| compound | space group | system | measured | functional | remark | result |
|---|---|---|---|---|---|---|
| Er<sub>3</sub>Ru<sub>2</sub>GaGe<sub>2</sub> | C2/m | - | - | r2SCAN meta-GGA | 4f moments left out | magnetic moment per atom 0.00 Bohr magnetons per atom |
| BaCo<sub>2</sub>Si<sub>2</sub> | I4/mmm | - | - | r2SCAN meta-GGA | - | mean atomic volume 18.7 A^3/atom |
| ZnInGa<sub>3</sub> | Cm | - | - | PET-OMAD-S (machine-learned potential) | - | bulk modulus B<sub>0</sub> 55 GPa |
| Li<sub>4</sub>Mn<sub>3</sub>SnO<sub>8</sub> | C2/m | - | - | r2SCAN+U shifted to the HSE06 gap | - | calculated E<sub>onset</sub> − E<sub>g</sub> 0.23 eV; photon energy at which the direct absorption coefficient reaches 10 μm⁻¹ 4.49 eV; direct optical absorption coefficient α at λ = 589 nm 0.00 per μm; ideal PCE at 0.5 μm absorber thickness (direct transitions only) 11.6 % |
| Na<sub>2</sub>AgSb | Cmcm | - | - | r2SCAN + SOC | The undoped crystal's own electrons and holes change the coefficient by 10 μV/K or more up to 10¹⁸ per cm³ at 900 K, and the second set's often at heavier doping and lower temperature too. Those values hang on the gap, and on giving electrons and holes the same relaxation time. r2SCAN usually makes a gap too narrow. HSE06 gives these bands a gap of 0.99 eV | intrinsic S<sub>aa</sub>(600 K) 3 μV K⁻¹; intrinsic S<sub>aa</sub>(900 K) -163 μV K⁻¹; S<sub>b</sub> (undoped, 600 K) -628 μV K⁻¹; S<sub>b</sub> (undoped, 900 K) -343 μV K⁻¹; intrinsic c-axis thermopower at 600 K -36 μV K⁻¹; intrinsic c-axis thermopower at 900 K -131 μV K⁻¹ |
| La<sub>3</sub>MnO<sub>6</sub> | Cmc2<sub>1</sub> | - | - | HSE06 hybrid DFT | - | ε<sub>inf</sub> 4.14; refractive index 2.03; birefringence Δn 0.051; normal-incidence reflectance below the band gap 0.116; electronic polarizability volume 19.5 Å³ per formula unit |
| Ba<sub>3</sub>Cu<sub>6</sub>SiGe<sub>2</sub> | C2/m | C2/m order with 67% unlike pairs | - | r2SCAN meta-GGA | - | mean atomic volume 21.8 A^3/atom |
| V<sub>4</sub>CrAl | P2/m | - | - | r2SCAN meta-GGA | - | g(E<sub>F</sub>) 0.79 per eV per atom |
| YNiSi | P-6m2 | - | - | r2SCAN meta-GGA | doubtful: it relaxed to a cell whose proportions differ from the given one's by over 8% | wavenumber of the lowest-lying optical phonon at the Brillouin zone centre (negative if imaginary) 131.2 cm^-1 |
| Mn<sub>3</sub>CuN | P-4m2 | - | Mn3CuN (tetragonal, P4/mmm): ordered moment = 2.85 μB (for Mn, Mn I and II sites, approximate) | optB88-vdW | - | average DOS within approximately ±0.4 eV of the Fermi level 0.877 states/eV per atom; maximum atom-resolved spin moment 2.395 μ_B |
| Zr<sub>2</sub>PdZn<sub>2</sub> | C2/m | - | - | r2SCAN meta-GGA | - | bare Drude plasma energy 3.14 eV; smallest principal value of unscreened ħω_p 2.84 eV; lowest plasmon energy 14.40 eV; localized surface plasmon resonance quality factor −ε<sub>1</sub>/ε<sub>2</sub> at 633 nm 0.31; absorptance averaged over the solar spectrum in the opaque limit 38 %; visible light transmission (VLT) through a 10 nm film 26 % |
| perovskite NaMgH<sub>3</sub> | - | at 300 K | - | r2SCAN meta-GGA | - | upper cut-off frequency enclosing 50% of the integrated spectral thermal conductivity κ(ω) for 100 nm grains 94 cm^-1; upper cut-off frequency enclosing 90% of the integrated spectral thermal conductivity κ(ω) for 100 nm grains 421 cm^-1 |